Calculated properties

hybrid DFT (HSE06) predicts that holes in PrAuSn [P63mc] has a Seebeck coefficient at 300 K (doping 1e+18 per cm³) of -21 μV/K, a Seebeck coefficient at 300 K (doping 1e+19 per cm³) of -21 μV/K and a Seebeck coefficient at 300 K (doping 1e+20 per cm³) of -10 μV/K.